crystal, symmetry, case, theory, V/N [Å^3/atom]
MgZnO2, P-6m2, -3% biaxial strain in the (0001) plane, optB88-vdW, 11.1
Zn2MgO3, I-4m2, (100)-plane biaxial strain: +1%, DFT-LDA, 11.7
LiRhIn2, Fm-3m, -, DFT-LDA, 16.1
InCdKSb2, I-4m2, -, HSEsol, 32.0